{"compound": "kermesite (Sb2OS2)", "space_group": "P-1", "system": "S vacancy, site 2i at 0.49 0.31 0.2", "method": "DD-RSH-CAM", "remark": "further charges may be stable", "transition level above valence band (+2/0) [eV]": 1.23, "transition level below conduction band (+2/0) [eV]": 0.94}
{"compound": "baddeleyite-type HfO2", "system": "aluminum–silicon complex (Al_Hf–Si_Hf)", "method": "DFT (r2SCAN)", "remark": "some electrons of Al_Hf–Si_Hf(-3) may be the host's own", "transition level above valence band (-1/-3) [eV]": 4.48}
{"compound": "amorphous SiO2", "system": "copper in an interstitial position, mean over sites", "method": "DFT (r2SCAN)", "remark": "the same calculation in HSE06 failed its lab check; a learned potential made the glass", "transition level above valence band (+2/+1) [eV]": -0.10, "transition level above valence band (+1/0) [eV]": 4.53, "transition level above valence band (0/-1) [eV]": 4.67, "transition level above valence band (+1/-1) [eV]": 4.60}
{"compound": "NASICON NaSn2(PO4)3", "space_group": "R-3c, no. 167", "system": "chromium incorporated on the tin sublattice", "method": "r2SCAN with HSE06 band edges", "transition level above valence band (0/-1) [eV]": 2.14, "transition level below conduction band (0/-1) [eV]": 3.22}
{"compound": "Mg2Cd3Se5", "space_group": "I-4m2, no. 119", "system": "terbium incorporated on the cadmium sublattice, site 4e at 0 0 0.2", "method": "hybrid DFT (HSE06)", "remark": "4f levels left out", "transition level above valence band (+1/0) [eV]": 2.22, "transition level below conduction band (+1/0) [eV]": 0.03}
{"compound": "In2TiO5", "space_group": "Pnma", "system": "In vacancy, site 4c at 0.1 0.25 0.08", "method": "r2SCAN with HSE06 band edges", "remark": "further charges may be stable", "transition level above valence band (+3/+2) [eV]": 0.69, "transition level below conduction band (+3/+2) [eV]": 3.00, "transition level above valence band (+2/+1) [eV]": 1.37, "transition level below conduction band (+2/+1) [eV]": 2.33, "transition level above valence band (+1/-1) [eV]": 1.44, "transition level below conduction band (+1/-1) [eV]": 2.25}
{"compound": "Nb2Pd3Se8", "space_group": "Pbam", "system": "N on Se's site, site 4g at 0.03 0.84 0", "method": "r2SCAN with HSE06 band edges", "transition level above valence band (+1/-1) [eV]": 0.36, "transition level below conduction band (+1/-1) [eV]": 0.65}
{"compound": "Mg3MoN4", "space_group": "Pmn2_1, no. 31", "system": "lithium incorporated on the magnesium sublattice, site 2a at 0 0.16 0", "method": "r2SCAN with HSE06 band edges", "remark": "further charges may be stable", "transition level above valence band (0/-1) [eV]": 0.81, "transition level below conduction band (0/-1) [eV]": 3.45}